According to r2SCAN+U, a (102̄)-oriented surface of angelellite (Fe₄O₃(AsO₄)₂) (outermost layer O, subsurface O and O) has a local magnetic moment of the topmost Fe atoms of 3.91 Bohr magnetons.